Simulation summary

Cu1 F6 Li1 Mg1 (#102) by r²SCAN -> shortest Cu–F distance 1.89 angstrom, shortest Mg–F distance 1.98 angstrom, shortest Li–F distance 2.00 angstrom